Task: estimate the DFT (PBEsol) result for Ba5Mg (P-62m).
Answer: unit cell volume 294.6 Å³ and number of formula units Z 1

Task: estimate the hybrid DFT (HSE06) result for KLiSe6At2 (R3).
Answer: unit cell volume (hexagonal axes) 1222 Å³ and number of formula units Z 3

Q: What does DFT (PBE) give for FePtPdNi (Pmmm)?
A: The unit cell volume is 54.76 Å³ and the number of formula units Z is 1.

Q: What does HSE06+D3 give for InAl2Te3 (C2/m)?
A: The unit cell volume (Z = 4) is 743.3 Å³.

Q: What does LAK give for Sr2OS (R-3m)?
A: The unit cell volume (hexagonal axes) is 269.9 Å³ and the number of formula units Z is 3.

Q: What does r2SCAN+rVV10 give for Ti5In2Sb (I4/mcm)?
A: The unit cell volume (Z = 4) is 607.7 Å³.

Task: estimate the PET-OMAD-S (machine-learned potential) result for RbCaSbI6 (P312).
Answer: unit cell volume (Z = 1) 417.6 Å³ and volume per atom 46.40 Å³

Q: What does rSCAN give for MoAs (P-6m2)?
A: The unit cell volume is 32.26 Å³ and the number of atoms in the cell is 2.

Task: estimate the r2SCAN+D4 result for NaCd2InS4 (I-42m).
Answer: unit cell volume 410.9 Å³ and number of atoms in the cell 16

Q: What does DFT (PBEsol) give for Co4Zn4Sn2SiGe (Imm2)?
A: The unit cell volume is 364.3 Å³ and the number of atoms in the cell is 24.

Task: estimate the DFT-LDA result for Cu3Au-type TiIr3.
Answer: unit cell volume 55.08 Å³, number of formula units Z 1 and volume per atom 13.77 Å³

Task: estimate the DFT-LDA result for CoNi2Si6 (Immm).
Answer: unit cell volume 225.4 Å³ and number of formula units Z 2

Q: What does PET-OMat-S+D3(BJ) (machine-learned potential) give for AgNiI4 (C2) (remark: doubtful)?
A: The unit cell volume is 400.5 Å³ and the number of atoms in the cell is 12.

Q: What does DFT (PBEsol) give for B2AsN (P-4m2)?
A: The unit cell volume (Z = 1) is 37.87 Å³.

Q: What does r2SCAN+rVV10 give for Tl4OF2 (I-42m)?
A: The unit cell volume (14 atoms) is 314.6 Å³.

Task: estimate the DFT (PBEsol) result for Mn4N (tetramanganese nitride) (Pm-3m) (remark: doubtful).
Answer: unit cell volume (5 atoms) 50.64 Å³

Task: estimate the DFT (r2SCAN) result for LaSnPb2 (P4/mmm).
Answer: unit cell volume (Z = 1) 117.5 Å³ and volume per atom 29.38 Å³

Task: estimate the DFT (PBEsol) result for Ca2GeP2 (Cmc21).
Answer: unit cell volume (20 atoms) 436.7 Å³

Q: What does DFT (r2SCAN) give for Zn19Ge(CN2)20 (P1)?
A: The unit cell volume (Z = 1) is 1045 Å³.

Q: What does PET-OMat-S (machine-learned potential) give for Zr2SnC MAX phase (P63/mmc)?
A: The unit cell volume is 145.6 Å³ and the number of atoms in the cell is 8.

Q: What does rMS-RPBEl give for Mo2Co (I4/mcm)?
A: The unit cell volume (12 atoms) is 165.7 Å³.

Task: estimate the PET-OMAD-S (machine-learned potential) result for CdSbSnCl (Pmmn).
Answer: unit cell volume 207.8 Å³, number of formula units Z 2 and volume per atom 25.98 Å³

Task: estimate the SCAN+rVV10 result for BaAg2SnS2Te2 (C2).
Answer: unit cell volume 461.9 Å³, number of atoms in the cell 16 and volume per atom 28.87 Å³

Q: What does DFT (r2SCAN) give for WO3 (P-421m)?
A: The unit cell volume (Z = 4) is 223.0 Å³.